Calculated properties

| Formula | Symmetry | System | Theory | Remark | Result |
|---|---|---|---|---|---|
| Rb2Na2MgZn3As4 | Fmm2 | - | DFT-HSE06 | - | enthalpy of mixing ΔH_mix from the P4mm end members RbNaMg2As2 and RbNaZn2As2 -1.879 meV atom⁻¹ |
| Sc3CoIn3Sn2 | P-62m | - | DFT-r2SCAN | metallic, and in good metals electrons carry most of the heat | B/G 1.70; longitudinal speed of sound 4.47 km/s; shear wave velocity 2.57 km/s; mean acoustic wave velocity 2.85 km/s; Θ_D 305 K; κ_min 0.69 W/(m·K) |
| Fm-3m ZrN(100) on P-3m1 PtSe2(0001), fit 2 | - | - | r²SCAN+rVV10 | - | W_sep 1.49 J/m2; shortest distance across the interface 2.76 Å; contact potential difference Φ(ZrN) − Φ(PtSe2) -2.82 eV |
| Sr2CuO2ClI | I4mm | - | PBEsol+DMFT | - | largest screened d-shell local moment in the paramagnetic phase 0.820 μ_B; largest unscreened (instantaneous) d-shell local moment 0.925 μ_B |
| tetragonal CsN3 | - | - | DFT-r2SCAN | - | nearest-neighbour spacing d(N–N) 1.18 Å; shortest Cs–N bond length 3.29 Å |
| Sc2Cu5Zn2Ga | R-3m | non-spin-polarized | DFT-r2SCAN | - | calculated density 7.19 g/cm^3; cohesive energy of the solid 3.59 eV atom⁻¹; total DOS at the Fermi energy 0.343 per eV per atom |
| Li4BaN2 | I41/amd | - | r²SCAN shifted to the HSE06 gap | - | zero-frequency electronic refractive index 2.39; optical dielectric constant 5.72; refractive index at 589 nm 2.82; Δn (long-wavelength limit) 0.185; birefringence (λ = 589 nm) 0.592; absorption threshold for vertical transitions at α = 1 μm⁻¹ 2.03 eV |
| CuRe8Te8Se8Cl31 | P1 | - | HSE06+D3 | - | heat of formation -0.64 eV atom⁻¹ |
| SnVS2 | R-3m | 119Sn Mössbauer spectrum | DFT-r2SCAN | - | δ(Sn) relative to CaSnO3 or SnO2 2.99 mm/s; QS(Sn) -0.77 mm/s; V_zz at the Sn nucleus 9.30 ×10²¹ V/m²; EFG asymmetry (Sn) 0.10 |
| Mg4Ir2InSn | P-6m2 | - | DFT-r2SCAN | - | CIELAB lightness 77; CIE 1976 a* coordinate 3; CIELAB b* 12; CIELAB chroma C* 12 |
| GeTeSeS glass (atomic ratio Ge:Te:Se:S = 33:29:7:31) | - | - | r²SCAN+rVV10 | a learned potential made the glass | high-frequency dielectric constant 8.70; static dielectric constant κ 14.9 |
| Tl2HgSnSe4 | I-42m | - | HSE06+SOC | - | intrinsic electrical conductivity divided by the relaxation time at 600 K 0.00049 ×10¹⁸ per Ω m s; intrinsic electrical conductivity divided by the relaxation time at 900 K 0.018 ×10¹⁸ per Ω m s |
| CuAlGeS4 | I-4 | at T = 300 K | DFT-r2SCAN | - | single-grain lattice thermal conductivity κ_l (a axis, 100 nm grain) 4.1 W/(m·K); grain-interior phonon thermal conductivity parallel to b at 100 nm grain size 4.1 W/(m·K); single-grain lattice thermal conductivity κ_l (c axis, 100 nm grain) 3.9 W/(m·K) |
| YCoF6 | R-3 | - | DFT-r2SCAN | doubtful: the run may have ended in a false, metastable or unconverged electronic or spin state | density of states N(E) averaged over approximately E_F ± 0.2 eV 0.678 states/eV per atom; spin polarisation near the Fermi level -100 % |
| Sr4Te3 | R-3m | under uniaxial strain of +2% in the [11-20] direction | DFT-r2SCAN | - | min. optical phonon freq. at Γ (imag. as negative) 37.43 cm^-1 |
| C4H5ErN2O7S | P21/c | - | r²SCAN+rVV10 | - | average volume of erbium atoms by Bader partitioning 12.2 Å³; average volume of carbon atoms by Bader partitioning 7.7 Å³; average volume of oxygen atoms by Bader partitioning 15.4 Å³; average volume of nitrogen atoms by Bader partitioning 13.5 Å³; average volume of hydrogen atoms by Bader partitioning 3.4 Å³; average volume of sulfur atoms by Bader partitioning 3.5 Å³ |